DFT results

r2SCAN gives orthorhombic LaIr5Si2 (space group Immm) a cell volume (Z = 2) of 260.0 Å³.